CaY4Se5 (space group I4/m); DFT-r2SCAN; absorption of a small sphere in water (400 to 700 nm) 44 μm²/μm³; absorption of a small sphere in water (700 to 1350 nm) 8.9 μm²/μm³
GaSn2Bi (space group P4/mmm); r2SCAN+rVV10; absorption of a small sphere in water (400 to 700 nm) 6.3 μm²/μm³; absorption of a small sphere in water (700 to 1350 nm) 1.4 μm²/μm³
tetragonal LaSrGe4 (space group No. 119); DFT-r2SCAN; absorption of a small sphere in water (400 to 700 nm) 16 μm²/μm³; absorption of a small sphere in water (700 to 1350 nm) 5.0 μm²/μm³
hexagonal Zn6ZrSc (space group No. 187); DFT-r2SCAN; absorption of a small sphere in water (400 to 700 nm) 18 μm²/μm³; absorption of a small sphere in water (700 to 1350 nm) 5.2 μm²/μm³
tetragonal Cu2PdMn (space group No. 123); DFT-r2SCAN; absorption of a small sphere in water (400 to 700 nm) 16 μm²/μm³; absorption of a small sphere in water (700 to 1350 nm) 5.2 μm²/μm³
orthorhombic Zn2RhNb (space group No. 59); DFT-r2SCAN; absorption of a small sphere in water (400 to 700 nm) 14 μm²/μm³; absorption of a small sphere in water (700 to 1350 nm) 3.2 μm²/μm³
monoclinic CuPdGe (space group No. 12); DFT-r2SCAN; absorption of a small sphere in water (400 to 700 nm) 17 μm²/μm³; absorption of a small sphere in water (700 to 1350 nm) 4.3 μm²/μm³
YTiFe4 (space group F-43m); DFT-r2SCAN; absorption of a small sphere in water (400 to 700 nm) 14 μm²/μm³; absorption of a small sphere in water (700 to 1350 nm) 3.5 μm²/μm³